Calculated properties

Li3Sc(BO3)2 (space group P21/c) was studied in r²SCAN, where its mean Bader charge (Li) equals 0.90 e, its mean Bader charge (Sc) equals 2.16 e, its mean Bader charge (B) equals 2.41 e and its mean Bader charge (O) equals -1.61 e.

Within r2SCAN+rVV10, orthorhombic Ca2 Cd1 P1 Sb1 (space group Cmc2_1) is found to have a mean Bader charge (Ca) of 1.42 e, a mean Bader charge (Cd) of 0.18 e, a mean Bader charge (Sb) of -1.36 e and a mean Bader charge (P) of -1.66 e.

Within r²SCAN, hexagonal As3 Au1 Ca2 Zn2 (space group P6_3/mmc) is found to have a mean Bader charge (Ca) of 1.46 e, a mean Bader charge (Au) of -0.77 e, a mean Bader charge (Zn) of 0.56 e and a mean Bader charge (As) of -1.09 e.

trigonal O8 Re1 Sc1 W1 (space group P3m1) was studied in r2SCAN+rVV10, where its mean Bader charge (Sc) equals 2.21 e, its mean Bader charge (W) equals 2.98 e, its mean Bader charge (Re) equals 2.99 e and its mean Bader charge (O) equals -1.02 e.

tetragonal Ag1 Au2 Ca2 (space group P4/mbm) was studied in r²SCAN, where its mean Bader charge (Ca) equals 1.42 e, its mean Bader charge (Ag) equals -0.45 e and its mean Bader charge (Au) equals -1.19 e.

Within r²SCAN, orthorhombic O13 P4 Y2 (space group C222_1) is found to have a mean Bader charge (Y) of 2.38 e, a mean Bader charge (P) of 3.90 e and a mean Bader charge (O) of -1.57 e.

Sr3GeO5 (space group P4/ncc) was studied in r²SCAN, where its mean Bader charge (Sr) equals 1.60 e, its mean Bader charge (Ge) equals 2.37 e and its mean Bader charge (O) equals -1.43 e.

monoclinic Al2 Ge1 Mo3 Si3 (space group C2) was studied in r²SCAN, where its mean Bader charge (Mo) equals -0.37 e, its mean Bader charge (Al) equals 1.74 e, its mean Bader charge (Ge) equals -0.28 e and its mean Bader charge (Si) equals -0.69 e.

Within r²SCAN, orthorhombic Nb1 Pt1 Zr2 (space group Ama2) is found to have a mean Bader charge (Zr) of 1.08 e, a mean Bader charge (Nb) of 0.29 e and a mean Bader charge (Pt) of -2.44 e.

apatite-type Ba5Mn3O12F was studied in r2SCAN+U, where its mean Bader charge (Ba) equals 1.65 e, its mean Bader charge (Mn) equals 1.95 e, its mean Bader charge (O) equals -1.10 e and its mean Bader charge (F) equals -0.88 e.

Within r2SCAN+U, iron metagermanate clinopyroxene is found to have a mean Bader charge (Fe) of 1.51 e, a mean Bader charge (Ge) of 2.45 e and a mean Bader charge (O) of -1.32 e.

Within r2SCAN+rVV10, hexagonal Br9 Rb3 Ru2 (space group P6_3/mmc) is found to have a mean Bader charge (Rb) of 0.86 e, a mean Bader charge (Ru) of 0.86 e and a mean Bader charge (Br) of -0.48 e.